Simulation summary

Formula, Space group, System, experimental value, Functional, Remark, Result
Rb2InGaF6, R-3, -, -, r2SCAN meta-GGA, -, nearest neighbours (Ga–F) 1.90 Å; nearest neighbours (In–F) 2.62 Å; nearest neighbours (Rb–F) 2.87 Å
Co3Sn7, "Im-3m, #229", (100)-oriented surface, -, PET-MAD, -, "adsorption energy of whole H2 by a learned potential, which relaxed the structures -0.85 eV"
AgInGeSe4, "I-4, #82", free holes, -, HSE06+SOC, -, Seebeck coefficient at 300 K (doping 1e+18 per cm³) 443 μV/K; Seebeck coefficient at 300 K (doping 1e+19 per cm³) 262 μV/K; Seebeck coefficient at 300 K (doping 1e+20 per cm³) 158 μV/K; Seebeck coefficient at 300 K (doping 1e+21 per cm³) 107 μV/K
ZrSi2(010)/BaAu2O4(112) stack, -, -, -, r2SCAN+rVV10 with HSE06 band edges, this method failed a lab check: a barrier's change between two metals on one substrate, electron barrier 1.08 eV; hole barrier 1.93 eV
C9H10ClN3O, "P-1, #2", -, -, HSE06 hybrid DFT, -, theoretical band gap 4.31 eV
Sc3RhPdGa3Ge, "P-6, #174", -, -, r2SCAN meta-GGA, -, bulk modulus 116 GPa
Li2TiSiO5, "Pnma, #62", -, -, r2SCAN meta-GGA, -, "electronic permittivity 3.34; lowest optical vibration 111 cm⁻¹; highest vibration at Γ, with the longitudinal shift 1060 cm⁻¹; polar coupling factor 1/ε∞ − 1/ε0 0.2034"
Y2O2(SO4), "C2/c, #15", "(20-1)-oriented surface, outermost layer 2 O, subsurface O, from the bulk band edges", -, HSE06 hybrid DFT, -, surface electron affinity 0.86 eV
NaCl-type NaH, -, -, -, DFT-LDA, -, Poisson's ratio (Hill average) 0.174; longitudinal speed of sound in a polycrystal 6.141 km/s; transverse speed of sound in a polycrystal 3.857 km/s; elastic Debye temperature 539.0 K
CaRhBi, "Pnma, #62", -, -, r2SCAN meta-GGA, "metallic, and in good metals electrons carry most of the heat", bulk over shear modulus 2.95; longitudinal sound speed 3.69 km/s; transverse sound speed 1.78 km/s; mean sound speed 2.00 km/s; Debye temperature 209 K; minimum lattice thermal conductivity 0.50 W/(m K)
LaEuCuO4, I4mm, -, -, r2SCAN+U, -, formation energy -2.74 eV per atom
Am4NiCu3, Pm, -, -, r2SCAN meta-GGA, -, field gradient Vzz (Ni) 3.27 ×10²¹ V/m²; field gradient's asymmetry (Ni) 0.17; quadrupole coupling size (Ni) 12.8 MHz; highest NQR line (Ni) 6.43 MHz
HRhS2, "Pmn21, #31", "two-dimensional structure, 2 layers", -, rVV10, -, surface ionization energy 5.53 eV
HfO2, Pca21, "O vacancy, site 4a at 0.13 0.43 0.36", -, HSE06 hybrid DFT, -, transition level above valence band (+2/+1) 3.72 eV; transition level below conduction band (+2/+1) 2.37 eV; transition level above valence band (+1/0) 4.15 eV; transition level below conduction band (+1/0) 1.93 eV
Y3Mg3Pt2Cu, P-62m, -, -, r2SCAN meta-GGA, -, resistivity at 300 K 36.0 μΩ cm
Sm2O3, P-3m1, -, -, r2SCAN meta-GGA, -, rms displacement along one axis at 298 K (Sm) 0.070 Å; rms displacement along one axis at 298 K (O) 0.088 Å
Ta2MnCo3, "P63/mmc, #194", (0001)-oriented surface, -, r2SCAN+rVV10, -, surface energy 3.01 J/m²
Sc6CuC4, Cmcm, -, -, r2SCAN meta-GGA, -, colour CIELAB (L*) 73; colour CIELAB (a*) -3; colour CIELAB (b*) 3; colour CIELAB (C*) 4
SiSe, "Cmc21, #36", -, -, r2SCAN+rVV10, -, bulk modulus 30 GPa
LaNiRuP2, "I-4m2, #119", -, -, r2SCAN meta-GGA, -, nearest neighbours (Ni–P) 2.29 Å; nearest neighbours (Ru–P) 2.29 Å; nearest neighbours (La–P) 3.18 Å
α-Li3N, -, +2.4% biaxial strain in the (0001) plane, -, PET-OMat-S (machine-learned potential), -, "energy relative to the unstrained cell 5.968 meV/atom; mean in-plane stress, positive in tension 3.437 GPa"
Na2O, "Fm-3m, #225", -, "cohesive energy = 210.3 kcal/mol, density = 2.395 g/cm³", r2SCAN meta-GGA, -, energy above hull 0.0 meV/atom; cohesive energy 3.02 eV/atom; density 2.48 g/cm³
Y5CuTe4, I4/m, -, -, r2SCAN+rVV10, "metallic, and in good metals electrons carry most of the heat", bulk over shear modulus 1.72; longitudinal sound speed 4.26 km/s; transverse sound speed 2.44 km/s; mean sound speed 2.71 km/s; Debye temperature 265 K; minimum lattice thermal conductivity 0.55 W/(m K)
Ru5Si3, "P63/mcm, #193", -, -, r2SCAN meta-GGA, -, mean Bader basin volume (Ru) 15.4 Å³; mean Bader basin volume (Si) 9.5 Å³
KSn2As2, "R-3m, #166", -, -, PET-MAD-S 1.6 (machine-learned potential), -, elastic constant C44 16.18 GPa; Poisson's ratio (Hill average) 0.287; longitudinal speed of sound in a polycrystal 3.474 km/s; transverse speed of sound in a polycrystal 1.899 km/s; elastic Debye temperature 207.2 K
Ta2MnPd9, "I4/mmm, #139", I4/mmm order with 67% unlike pairs, -, PBEsol+DMFT, not the ground state, largest lasting moment of a d shell in the paramagnet 3.989 μB; largest instantaneous moment of a d shell 4.054 μB
C13H10O5, "P-1, #2", -, -, r2SCAN+rVV10, -, theoretical band gap 2.65 eV
Hf2Pd3In, "P-3m1, #164", "substitutional Al impurity at the In site, 1 in 6", -, GGA-PBEsol, -, density of states within about 0.4 eV of the Fermi level 0.643 states/eV per atom
NiMn2N3, "Immm, #71", -, -, r2SCAN meta-GGA, -, largest atomic moment 3.07 μB; magnetisation 0.00 T; size of the spin polarisation at Fermi level 0.00 %; lead of parallel spins over the best other order -85 meV per magnetic atom
V5NiRu6, "Immm, #71", -, -, r2SCAN meta-GGA, -, mean Bader charge (V) 1.15 e; mean Bader charge (Ni) -0.12 e; mean Bader charge (Ru) -0.94 e
BeSiS3, "P42/mcm, #132", -, -, r2SCAN meta-GGA, -, formation energy -0.90 eV per atom
Ba2LuIrO6, Fm-3m, -, -, r2SCAN meta-GGA, -, permittivity at 633 nm (ε1) 5.9; permittivity at 633 nm (ε2) 0.64